Simulation summary

RbOH·H2O in No. 36, Ca atom occupying a Rb lattice site
functional: r2SCAN with HSE06 band edges
E_c − ε(1+/0): 0.15 eV

Ta4NbRe3 in No. 47
functional: r²SCAN
bulk elastic modulus: 269 GPa